Simulation summary

| Crystal | Space group | Method | Result |
|---|---|---|---|
| RbSrPd4Tl2 | P2/m | r2SCAN | cell volume 212.2 Å³; number of atoms in the cell 8 |
| InAlGa₂Sb₄ | Cm, No. 8 | MACE-MPA-0 (machine-learned potential) | cell volume 501.0 Å³; number of formula units Z 2 |
| Al₂PAs | P4̄m2, No. 115 | PBE | cell volume 177.7 Å³; number of atoms in the cell 8; volume per atom 22.21 Å³ |
| MgZrO₃ | R3̄, No. 148 | r2SCAN | cell volume (hexagonal axes) 348.3 Å³; number of formula units Z 6 |
| ZrNbAl₆ | C2/m, No. 12 | PBEsol | cell volume (Z = 2) 263.0 Å³; volume per atom 16.44 Å³ |
| BaNi₂P₂ | I4/mmm, No. 139 | r2SCAN | cell volume (10 atoms) 183.7 Å³; volume per atom 18.37 Å³ |
| Ni2In-type SrH₂ | - | SevenNet-l3i5 (machine-learned potential) | cell volume 84.00 Å³; number of atoms in the cell 6 |
| ZnAlPSe | Pmn2₁, No. 31 | r2SCAN | cell volume 172.2 Å³; number of atoms in the cell 8 |
| AuInSTe | Cc, No. 9 | BEEF-vdW | cell volume 505.2 Å³; number of formula units Z 4; volume per atom 31.57 Å³ |
| PbGe₅ | P3m1, No. 156 | PET-OMat-S (machine-learned potential) | cell volume (6 atoms) 162.3 Å³ |
| LaYRhGe | Amm2, No. 38 | PBEsol | cell volume (Z = 2) 184.1 Å³; volume per atom 23.01 Å³ |
| Rh₂SnP | Pmmn, No. 59 | r2SCAN | cell volume (Z = 2) 131.3 Å³; volume per atom 16.41 Å³ |